First-principles data

formula & space group & functional & remark & result \\
\hline
Ti2VN3 & P2/c & DFT-r2SCAN & - & unit cell volume 112.1 Å³; number of atoms in the cell 12 \\
Ca2SrBaN8 & P2 & DFT-HSE06 & - & unit cell volume 179.5 Å³; number of formula units Z 1; volume per atom 14.95 Å³ \\
TiTa3Nb2Sn2 & Pmm2 & DFT-PBE & - & unit cell volume (8 atoms) 149.6 Å³; volume per atom 18.70 Å³ \\
Sc3Y4 & I4/mmm & DFT-PBEsol & - & unit cell volume 387.1 Å³; number of atoms in the cell 14 \\
LaClAt2 & R3m & HSE06+D3 & - & unit cell volume (hexagonal axes) 479.5 Å³; number of atoms in the cell 12 \\
ordered Cd0.5Zn0.5S & I-42d & PET-OMAD-S (machine-learned potential) & - & unit cell volume 348.7 Å³; number of atoms in the cell 16; volume per atom 21.79 Å³ \\
Hf2CaSrO6 & Pmc21 & DFT-r2SCAN & - & unit cell volume 263.8 Å³; number of atoms in the cell 20; volume per atom 13.19 Å³ \\
RuSr2LiO6 & I4/m & DFT-PBE & - & unit cell volume 245.8 Å³; number of formula units Z 2 \\
TlRbGeCl5Br & Imm2 & DFT-r2SCAN & - & unit cell volume 500.8 Å³; number of formula units Z 2 \\
AgY2Mg & Amm2 & DFT-PBEsol & - & unit cell volume 198.9 Å³; number of atoms in the cell 8 \\
ZrTa7 & P4/mmm & GAM & - & unit cell volume 151.1 Å³; number of formula units Z 1; volume per atom 18.88 Å³ \\
RbBa2Ca2H9 & R-3m & r2SCAN+rVV10 & - & unit cell volume (hexagonal axes) 688.4 Å³; number of atoms in the cell 42 \\
LN-type TiZnO3 & - & PET-MAD-S 1.6 (machine-learned potential) & - & unit cell volume (hexagonal axes, Z = 6) 307.7 Å³ \\
Li2AgSn & F-43m & PET-MAD-S 1.6 (machine-learned potential) & - & unit cell volume 279.6 Å³; number of formula units Z 4 \\
Zn3Cd2S3Se2 & R3m & vdW-DF3-opt2 & - & unit cell volume (hexagonal axes) 691.4 Å³; number of formula units Z 3; volume per atom 23.05 Å³ \\
Fr2CuAgS3O & Cm & PET-MAD-S 1.6 (machine-learned potential) & doubtful: it relaxed to a cell whose proportions differ from the given one's by over 8% & unit cell volume (Z = 2) 540.1 Å³; volume per atom 33.76 Å³ \\